Simulation summary

Compound	Space group	Case	Method	Remark	Result	measured
monoclinic KFeNbSe3	P2_1/m	-	HSE06	-	calculated E_g (direct) 0.74 eV	-
tetragonal NaPuW2O8	I-4	-	r2SCAN	-	B/G 2.59; longitudinal speed of sound 3.81 km s⁻¹; S-wave velocity V_S 1.92 km s⁻¹; Debye sound velocity v_D 2.15 km s⁻¹; Debye temperature (Θ_D) 271 K; minimum phonon thermal conductivity 0.76 W m-1 K-1	-
tetragonal Zr5IrCu4	P4/mmm	-	r2SCAN	-	intraband plasma frequency 3.25 eV; root mean square (RMS) electron velocity on the Fermi surface 3.44 ×10⁵ m/s; figure of merit ρ_0λ 17.3 ×10⁻¹⁶ Ω m²; ħω_p,min 1.17 eV; maximum plasma energy ħω_p 3.89 eV; resistivity × MFP along the best axis 12.2 ×10⁻¹⁶ Ω m²	-
cubic NbPtCu4	F-43m	neutral Va_Cu defect, calculated in a cell of 24 atoms	AM05	doubtful: the average over energy may be far from the value at the Fermi level itself, and can even change the other way	density of states within about 0.4 eV of the Fermi energy 0.466 states/eV per atom	-
Ca2RhIrO6	C2/m	u: 1.0, j: 0.1, double counting: fixed, bands: r2scan, kelvin: 600	r2SCAN+DMFT at 600 K with U = 1 eV, J = 0.1 eV and a fixed double counting	-	smaller of the magnetic-ion shares of the valence and conduction band edge states in DMFT, taken as 0 when no gap exists or a wide band sets it 0.00 %	-
tetragonal CdHg4Se2Te3	I-4m2	(1 0 0) facet, film thickness 9.0 Å	rMS-RPBEl	-	E_vac − E_CBM 4.33 eV	-
GdCuO2	R-3m	-	r2SCAN	-	rigidity modulus 32.6 GPa; modulus of elasticity 89.8 GPa; Poisson's ratio 0.38; density ρ 6.56 g/cm³; B 120 GPa; A_U 3.7	-
triclinic GaPSeS3	P1	Va_S defect, at (0.36, 0.86, 0.26), Wyckoff 1a	r2SCAN with HSE06 band edges	further charges may be stable	PL FWHM (300 K, hole capture, initial charge -1) 0.42 eV	-
tetragonal Ca2Ir3InGa4	P-4m2	-	r2SCAN	-	ρλ along the worst axis 35.3 ×10⁻¹⁶ Ω m²	-
L12 TmAl3	-	-	PBEsol	-	density ρ 5.671 g/cm³; mean nearest-neighbor separation 2.957 angstrom; lattice parameter along the a axis 4.182 angstrom; mean interatomic distance between aluminum and its 12 nearest neighbouring atoms 2.957 angstrom	density = 5.598 g/cm³ (X-ray density), a = 4.2 Å (Cu3Au type)
monoclinic CuCdAlTe3	Cm	-	HSE06	-	conduction-band effective mass 0.13 mₑ	-
monoclinic RbCoNbSe3	P2_1/m	-	r2SCAN shifted to the HSE06 gap	-	RI (long-wavelength limit) 3.10; electronic dielectric constant 9.59; index of refraction at 589 nm 3.24; birefringence in the long-wavelength limit 0.912; birefringence at 589 nm 1.240; photon energy at which the direct absorption coefficient reaches 1 μm⁻¹ 1.22 eV	-